Simulation summary

GGA-PBEsol predicts that monoclinic ScVO4 [No. 13] has a cell volume (Z = 2) of 120.5 Å³ and a volume per atom of 10.04 Å³. HSE06 hybrid DFT gives tetragonal MgBePb2As4 [No. 82] a conventional cell volume of 415.3 Å³, a number of atoms in the cell of 16 and a volume per atom of 25.96 Å³. GGA-PBEsol gives LiScTe2 [P-3m1] a volume of the conventional unit cell of 98.69 Å³ and a number of atoms in the cell of 4. SevenNet-0+D3(BJ) (machine-learned potential) predicts that MgCdGe2O4 [Pmm2] (remark: doubtful: it relaxed to a cell whose proportions differ from the given one's by over 8%) has a unit cell volume (8 atoms) of 110.1 Å³. PET-OMat-S (machine-learned potential) predicts that orthorhombic SrCaMgAsSb [No. 36] has a cell volume V of 598.9 Å³ and a number of atoms in the cell of 20. PET-OMAD-S (machine-learned potential) gives orthorhombic Sc2PtCdZn2 [No. 38] a cell volume (Z = 4) of 414.5 Å³. r2SCAN meta-GGA gives tetragonal CdZnTe2 [No. 115] a unit-cell volume of 126.3 Å³ and a number of formula units Z of 1. PBE+U gives monoclinic SrBiMnO4 [No. 5] a volume of the conventional unit cell (Z = 4) of 420.8 Å³. HSE06 hybrid DFT predicts that trigonal SrTiTeO6 [No. 149] has a conventional cell volume of 125.0 Å³ and a number of atoms in the cell of 9. r2SCAN meta-GGA gives EuRh2Ge2 [I4/mmm] a unit cell volume (Z = 2) of 183.5 Å³ and a volume per atom of 18.35 Å³. r2SCAN meta-GGA predicts that rhombohedral SbGaO3 [No. 160] has a unit-cell volume (hexagonal axes) of 189.8 Å³ and a number of formula units Z of 3. GGA-PBEsol predicts that orthorhombic MgCd2Hg2Te5 [No. 44] has a volume of the unit cell (20 atoms) of 682.8 Å³. r2SCAN meta-GGA gives rhombohedral ordered SnS0.5Te0.5 [No. 166] a unit cell volume (hexagonal axes, 24 atoms) of 676.0 Å³. PET-OMAD-S (machine-learned potential) predicts that Al5P3Sb2 [Imm2] has a cell volume V of 469.6 Å³ and a number of formula units Z of 2. GGA-PBE gives trigonal NaOCN [No. 144] a cell volume (12 atoms) of 250.9 Å³ and a volume per atom of 20.91 Å³. PET-OMAD-S (machine-learned potential) predicts that orthorhombic TiV5W6 [No. 71] has a unit cell volume (Z = 2) of 345.7 Å³.